First-principles data

compound; symmetry; theory; result
Ca3InAs2N; Immm, #71; r2SCAN; "shortest In–N bond length 2.21 Å; shortest Ca–N bond length 2.30 Å; shortest Ca–As bond length 3.00 Å"
LaAgSn2; P4/nmm, #129; r2SCAN; "shortest Ag–Sn bond length 2.88 Å; shortest Sn–Sn bond length 3.23 Å; shortest La–Sn bond length 3.32 Å"
Ba2Rh3IrSn4; P-4m2, #115; r2SCAN; "shortest Ir–Sn bond length 2.67 Å; shortest Rh–Sn bond length 2.67 Å; shortest Ba–Sn bond length 3.53 Å"
LaScAgGa; F-43m; r2SCAN; "shortest La–Ag bond length 3.14 Å; shortest Sc–Ga bond length 3.14 Å"
Al3H7S; P3m1, #156; r2SCAN+rVV10; "shortest Al–H bond length 1.69 Å; shortest Al–S bond length 2.30 Å"
Cu5Au2; C2/m; r2SCAN; "shortest Cu–Cu bond length 2.61 Å; shortest Cu–Au bond length 2.63 Å"
Y3Pt4Zn4; Immm, #71; r2SCAN; "shortest Pt–Zn bond length 2.55 Å; shortest Y–Pt bond length 2.96 Å"
RaSrCu3AmO7; Pmm2; r2SCAN+U; "shortest Cu–O bond length 1.85 Å; shortest Am–O bond length 2.38 Å; shortest Sr–O bond length 2.68 Å; shortest Ra–O bond length 2.75 Å"